Computed values

Calculations on MgNiO2 (#58) with r2SCAN+U yield a total spin moment of 0.00 μB per formula unit. Calculations on PdCr2Te4 (Fd-3m) with r2SCAN+rVV10 yield a total spin moment of 5.55 μB per formula unit. With r2SCAN+rVV10, we obtain for BrLi (#194) a total spin moment of 0.00 μB per formula unit. Calculations on Cl2SSr2 (#166) with HSE06+D3 yield a total spin moment of 0.00 μB per formula unit. With r2SCAN+rVV10, we obtain for Hg2GeTe4 (P212121) a total spin moment of 0.00 μB per formula unit. With r2SCAN+rVV10, we obtain for guanajuatite (Bi2Se3) a total spin moment of 0.00 μB per formula unit. Calculations on orthorhombic Ge5Y3 with DFT-r2SCAN yield a total spin moment of 0.00 μB per formula unit. With DFT-r2SCAN, we obtain for Ag2BaP4 (#70) a total spin moment of 0.00 μB per formula unit. With DFT-PBEsol, we obtain for Co3Eu2RuSi4 (#21) (remark: another spin order may be lower) a total spin moment of 13.57 μB per formula unit. With DFT-r2SCAN, we obtain for CrNi27Si26 (#221) (remark: the magnetic order is undecided) a total spin moment of 4.3 μB per formula unit. Calculations on Co4Ni5Ru (#156) with PBEsol+SOC (remark: another spin order may be lower) yield a total spin moment of 8.93 μB per formula unit. With DFT-r2SCAN, we obtain for BeB10C4 (C2) a total spin moment of 0.00 μB per formula unit. With DFT-HSE06, we obtain for Te8Ti3V (#166) a total spin moment of 1.43 μB per formula unit. With DFT-r2SCAN, we obtain for O6OsPtSr (#149) a total spin moment of 2.00 μB per formula unit. With DFT-r2SCAN, we obtain for O4VW (#60) (remark: not the ground state) a total spin moment of 2.99 μB per formula unit. Calculations on CoK3O4 (#121) with DFT-r2SCAN yield a total spin moment of 0.00 μB per formula unit. Calculations on rock-salt EuO with DFT-r2SCAN yield a total spin moment of 6.95 μB per formula unit. Calculations on Rb2SnTe3 (#12) with DFT-r2SCAN yield a total spin moment of 0.00 μB per formula unit. With HSEsol, we obtain for P11Tl3 (#8) a total spin moment of 0.00 μB per formula unit. With DFT (LDA), we obtain for Mn2Ni4Au2N (I4/mmm) (remark: not the ground state) a total spin moment of 7.71 μB per formula unit. With r2SCAN+rVV10, we obtain for SrPtIn4 (Cmcm) a total spin moment of 0.00 μB per formula unit. Calculations on Al3Fe2Si (#227) with BEEF-vdW yield a total spin moment of 0.00 μB per formula unit. Calculations on Hf4NbScSi4 (#6) with DFT-r2SCAN yield a total spin moment of 0.00 μB per formula unit. Calculations on MnRaS2 (#63) with r2SCAN+rVV10 yield a total spin moment of 0.00 μB per formula unit.